Simulation summary

The point defect Sr_{Ag} in tetragonal AgCuGa2Se4 (I-4) was studied in HSE06, where its (1+/0) charge transition level above the VBM equals 1.30 eV and its (1+/0) charge transition level below the CBM equals 0.01 eV.
MgCdSi2As4 (I-4) was studied in r²SCAN, where its wavenumber of the most intense infrared band equals 390 1/cm, its highest infrared intensity among the vibrational modes equals 925 km/mol, its summed IR intensity ΣI_IR equals 2181 km/mol and its maximum polar LO phonon wavenumber equals 407 1/cm.
Within r2SCAN+rVV10, tetragonal Fe3Co5 (P4mm) is found to have a N(E) within ~0.4 eV of E_F of 0.662 states/eV per atom, a near-E_F spin polarization of -59.78 % and a largest atomic spin magnetic moment of 3.029 Bohr magnetons.
Within r2SCAN+rVV10, C16H14INS (P-1) is found to have a hull distance of 187 meV atom⁻¹, a crystal binding energy relative to isolated atoms of 5.01 eV per atom, a crystal density of 1.76 g/cm3 and an energy of formation including the spin-orbit interaction of 0.000 eV per atom.
orthorhombic ScRhIr2B2 (Cmmm) was studied in r²SCAN, where its incompressibility equals 260 GPa.
Within r2SCAN+rVV10, monoclinic KHgAsSe3 (P2_1/m) is found to have a minimum As–Se interatomic distance of 2.38 Å, a minimum Hg–Se interatomic distance of 2.64 Å and a minimum K–Se interatomic distance of 3.30 Å.
orthorhombic TaNb2Si6 (C222) was studied in r²SCAN, where its modulus of elasticity in shear equals 154 GPa, its Young's modulus equals 363 GPa, its lateral contraction ratio ν equals 0.18, its crystal density equals 6.81 g/cm3, its bulk modulus of elasticity equals 187 GPa and its universal anisotropic index equals 0.05.
Within SOGGA, monoclinic Cu2Ge3O8 (C2/m) (remark: not the ground state) is found to have a largest atomic spin magnetic moment of 0.610 Bohr magnetons.
Within r²SCAN, Er3Rh3Ga8 (Immm) (remark: metallic, and in good metals electrons carry most of the heat) is found to have a B/G of 2.00, a P-wave velocity V_P of 4.40 km/s, a transverse sound velocity of 2.41 km/s, an average sound speed v_avg of 2.69 km/s, a T_D of 308 K and a minimum lattice thermal conductivity κ_min of 0.76 W m-1 K-1.
trigonal ordered Si0.5Sn0.5 (P3m1) was studied in r²SCAN, where its computed bandgap energy equals 0.62 eV.
tetragonal BaHfIr (P4/nmm) was studied in r²SCAN, where its density of states at the Fermi level equals 0.76 per eV per atom.
tetragonal CdZr2Mo (P4/mmm) was studied in HSE06, where its N(E) within ~0.2 eV of E_F equals 0.620 states/eV per atom.
monoclinic Ca3CeTh2As6 (C2/m) was studied in r2SCAN+rVV10, where its As 4s electron count per atom (filled states) equals 1.6, its barycentre of the filled part of the As 4s band referenced to the valence band edge E_v equals -9.43 eV, its As 4p electron count per atom (filled states) equals 4.1 and its barycentre of the filled part of the As 4p band referenced to the valence band edge E_v equals -1.40 eV.
orthorhombic Na2PtS2 (Cmc2_1) was studied in r²SCAN, where its electron Fröhlich coupling constant equals 2.08, its e⁻ polaron binding energy equals 53 meV, its m*_pol (electron) equals 1.1 m_0 and its average energy of the polar longitudinal-optic modes equals 25 meV.
Within GGA-PBEsol, BaMgAsBr (P4/nmm) (-2% biaxial strain in the (110) plane) is found to have a lowest zone-center optical phonon frequency (negative if imaginary) of 49.31 1/cm.
Within r²SCAN, monoclinic SrMnZrN3 (P2_1/m) is found to have a m_h* (∥ b) of 0.41 m_0, an effective mass of holes in the [101] direction of 1.2 m_0 and a hole effective mass along a direction 6° from [10−1] of 33 m_0.